We ran r2SCAN meta-GGA on TiSnO4 (I41md) (at 300 K) and found that its isochoric heat capacity is 2.75 MJ/(m³ K) and its cubic forces at classical thermal displacements percent of harmonic is 14.
We ran r2SCAN meta-GGA on NaYRuH6 (F-43m, no. 216) (at 600 K) and found that its isochoric heat capacity is 3.16 MJ/(m³ K).
We ran r2SCAN meta-GGA on scandium carbodiimide (Sc2(CN2)3) (R-3c, no. 167) (at 600 K) and found that its isochoric heat capacity is 2.50 MJ/(m³ K).
When anhydrite (CaSO4) (Cmcm) (at 300 K) is calculated with r2SCAN meta-GGA, the isochoric heat capacity is 2.15 MJ/(m³ K).